DFT results

With r2SCAN+rVV10, we obtain for Hg3AsSe4Br in No. 186 a unit cell volume of 493.6 Å³ and a number of formula units Z of 2.
Calculations on Pd4MnNi4 in No. 139 with SevenNet-0 (machine-learned potential) yield a unit cell volume (Z = 2) of 235.8 Å³.
Calculations on Cs2Ca3Br8 in No. 12 with r2SCAN+rVV10 yield a unit cell volume (26 atoms) of 1042 Å³ and a volume per atom of 40.09 Å³.
With DFT-r2SCAN, we obtain for Er2Re4Mn3B6 in R-3m a unit cell volume (hexagonal axes) of 554.0 Å³ and a number of atoms in the cell of 45.
With DFT-HSE06, we obtain for Y2Sc4InGaC2 in No. 139 a unit cell volume of 398.8 Å³ and a number of formula units Z of 2.
Calculations on iridium monosilicide (IrSi) in No. 221 with SevenNet-0 (machine-learned potential) yield a unit cell volume (2 atoms) of 26.85 Å³.
With LAK, we obtain for YGaN2 in No. 115 a unit cell volume of 60.25 Å³ and a number of formula units Z of 1.
Calculations on Ti2SiGeO8 in No. 119 with SCAN+rVV10 yield a unit cell volume of 240.8 Å³, a number of formula units Z of 2 and a volume per atom of 10.03 Å³.
Calculations on La2NBr2F in No. 72 with DFT-r2SCAN yield a unit cell volume of 535.0 Å³, a number of formula units Z of 4 and a volume per atom of 22.29 Å³.
With DFT-r2SCAN, we obtain for Ta4Mo3 in No. 107 a unit cell volume of 237.0 Å³ and a number of formula units Z of 2.
With DFT-PBEsol, we obtain for PbSi4C5 in No. 82 a unit cell volume of 230.7 Å³, a number of formula units Z of 2 and a volume per atom of 11.54 Å³.
With DFT-r2SCAN, we obtain for MgCdTe2 in R3m a unit cell volume (hexagonal axes) of 414.0 Å³, a number of formula units Z of 3 and a volume per atom of 34.50 Å³.
With DFT-PBEsol, we obtain for Pt3Rh in No. 221 a unit cell volume (4 atoms) of 58.58 Å³.
With DFT-PBEsol, we obtain for TiFePd3Ni3 in No. 115 a unit cell volume of 101.3 Å³ and a number of formula units Z of 1.
With DFT-r2SCAN, we obtain for SrCdIn in No. 12 a unit cell volume of 351.5 Å³, a number of atoms in the cell of 12 and a volume per atom of 29.29 Å³.
With r2SCAN+rVV10, we obtain for HgNO2 in P21/c a unit cell volume of 257.3 Å³ and a number of atoms in the cell of 16.
With r2SCAN+rVV10, we obtain for BaAu2SiSe4 in No. 23 a unit cell volume of 432.0 Å³, a number of formula units Z of 2 and a volume per atom of 27.00 Å³.
Calculations on Li2BaSrH6 in P4/mmm with DFT-r2SCAN yield a unit cell volume of 118.7 Å³ and a number of formula units Z of 1.
With optB86b-vdW, we obtain for NbReSe4 in No. 31 a unit cell volume of 257.4 Å³ and a number of formula units Z of 2.
With r2SCAN+rVV10, we obtain for Sr6Ge2NF in No. 225 a unit cell volume of 1054 Å³ and a number of formula units Z of 4.
Calculations on Rb2AgRhF6 in Fm-3m with DFT-r2SCAN yield a unit cell volume (Z = 4) of 652.7 Å³ and a volume per atom of 16.32 Å³.
Calculations on In6WO12 in No. 148 with DFT-PBEsol yield a unit cell volume (hexagonal axes) of 702.2 Å³ and a number of formula units Z of 3.
With DFT-r2SCAN, we obtain for MgCd2ZnTe4 in No. 111 a unit cell volume of 263.3 Å³, a number of formula units Z of 1 and a volume per atom of 32.91 Å³.
Calculations on silicon(IV) selenide (SiSe2) in No. 164 with r2SCAN+D3(BJ) yield a unit cell volume of 64.47 Å³ and a number of atoms in the cell of 3.
Calculations on Ni2AgCu3 in No. 123 with DFT-PBEsol yield a unit cell volume of 71.28 Å³ and a number of formula units Z of 1.
With MACE-MPA-0+D3(BJ) (machine-learned potential), we obtain for InGaAl4Sb4P2 in No. 8 a unit cell volume (Z = 2) of 636.0 Å³.
With r2SCAN+U, we obtain for CuTiO3 in P21/c a unit cell volume (20 atoms) of 205.0 Å³.
With SCAN, we obtain for Pt6AuBi in No. 225 a unit cell volume (Z = 4) of 518.5 Å³.
With DFT-r2SCAN, we obtain for potassium calcium triiodide (KCaI3) in No. 148 a unit cell volume (hexagonal axes) of 1360 Å³ and a number of atoms in the cell of 30.
With DFT-PBEsol, we obtain for YAlSe3 in No. 194 a unit cell volume of 251.3 Å³ and a number of atoms in the cell of 10.
Calculations on Co3Ni5 in No. 25 with DFT-PBEsol yield a unit cell volume (Z = 1) of 83.14 Å³.
With DFT-PBEsol, we obtain for calcium magnesium silicide (CaMgSi) in No. 62 a unit cell volume (12 atoms) of 267.9 Å³.